Simulation summary

At the HSEsol level, InGa₃Se₄Te₄ [P1] shows a reciprocal of the direction-averaged inverse hole effective mass of 0.394 mₑ.

At the BEEF-vdW level, RbKCaH4 [I4mm] (remark: doubtful) shows a reciprocal of the direction-averaged inverse hole effective mass of 2.271 mₑ.

According to r²SCAN, ZnCd5S2SeTe3 [Cm] has a reciprocal of the direction-averaged inverse hole effective mass of 0.242 mₑ and an alloy formation enthalpy from the Cm parent compounds Cd₆S₂SeTe₃ and Zn₆S₂SeTe₃ of 8.307 meV atom⁻¹.

According to DFT-LDA, YH₂S₂Cl [P2₁/m] has a reciprocal of the direction-averaged inverse hole effective mass of 0.871 mₑ.

According to r2SCAN+D3(BJ)-ATM, Cs₄Au₂PBi [Amm2] has a reciprocal of the direction-averaged inverse hole effective mass of 1.067 mₑ.

At the MGGAC level, a nanosheet of PoHgSe₂ [C2/m] (1 layer) shows a reciprocal of the direction-averaged inverse hole effective mass of 2.608 mₑ.

At the r²SCAN level, PbSn₄SeTe₄ [I4mm] (remark: doubtful: the gap is so narrow that the bands may be inverted) shows a reciprocal of the direction-averaged inverse hole effective mass of 0.093 mₑ.

At the DFT-LDA level, In2Ga2Al3As7 [R3m] (remark: doubtful: the gap is so narrow that the bands may be inverted) shows a reciprocal of the direction-averaged inverse hole effective mass of 0.107 mₑ.

According to BEEF-vdW, Ba2SrMgSe2S2 [P2/m] (2 + 2 superlattice) has a reciprocal of the direction-averaged inverse hole effective mass of 0.578 mₑ.

According to GGA-PBEsol, Sn3P4 [P-43m] has a reciprocal of the direction-averaged inverse hole effective mass of 0.373 mₑ, a modulus of rigidity (Hill average) of 29.31 GPa, a modulus of elasticity (Hill average) of 71.74 GPa, a C11 of 69.54 GPa and a C12 of 30.21 GPa.

According to rMS-RPBEl, BaMgTe₂ [R3̄m] has a reciprocal of the direction-averaged inverse hole effective mass of 0.342 mₑ.

At the PBEsol+D3 level, C₂₈H₁₂F₄N₄O₂S₂ [P1̄] (at 4 GPa) (remark: doubtful) shows a reciprocal of the direction-averaged inverse hole effective mass of 1.006 mₑ.

According to rSCAN, ZrSnSe₂S₂ [P4̄] (at 6 GPa) (remark: doubtful) has a reciprocal of the direction-averaged inverse hole effective mass of 0.830 mₑ.

At the mBJ level, Ga₂AlP₃ [Cm] (+1% biaxial strain in the (010) plane) shows a reciprocal of the direction-averaged inverse hole effective mass of 0.395 mₑ.

At the DFT-LDA level, LaAuOSe [P4/nmm] (remark: doubtful: the gap is so narrow that the bands may be inverted) shows a reciprocal of the direction-averaged inverse hole effective mass of 0.263 mₑ.

At the r²SCAN level, SbInF6 [R-3] (remark: doubtful) shows a reciprocal of the direction-averaged inverse hole effective mass of 1.715 mₑ.

According to EV93, Y₃Sc₂Ga₂N₇ [R3̄m] has a reciprocal of the direction-averaged inverse hole effective mass of 0.618 mₑ.

According to r2SCAN+D3(BJ)-ATM, NaBa₂AgBr₆ [R3] (remark: doubtful) has a reciprocal of the direction-averaged inverse hole effective mass of 2.799 mₑ.

At the mTASK level, BaGaSb [P3m1] shows a reciprocal of the direction-averaged inverse hole effective mass of 0.316 mₑ.

According to GGA-PBEsol, CsRbThPbS₄ [P2/m] has a reciprocal of the direction-averaged inverse hole effective mass of 0.611 mₑ, a modulus of rigidity (Hill average) of 21.66 GPa, a modulus of elasticity (Hill average) of 55.13 GPa, a highest Γ-point phonon frequency of the simulation cell of 285.7 cm-1, an alloy formation enthalpy from the P2/m parent compounds Rb₂ThPbS₄ and Cs₂ThPbS₄ of -4.576 meV atom⁻¹ and an isotropic Poisson ratio (VRH) of 0.273.

At the GGA-PBEsol level, ZrTiO4 [C2/m] shows a reciprocal of the direction-averaged inverse hole effective mass of 1.728 mₑ.

At the HSE level, YNbN₂O [Pmc2₁] (remark: doubtful) shows a reciprocal of the direction-averaged inverse hole effective mass of 0.885 mₑ.

According to r²SCAN, Al2TaNbO8 [P2] (remark: doubtful) has a reciprocal of the direction-averaged inverse hole effective mass of 1.561 mₑ.

At the GGA-PBEsol level, Y3BiO7 [Cmcm] shows a reciprocal of the direction-averaged inverse hole effective mass of 1.469 mₑ.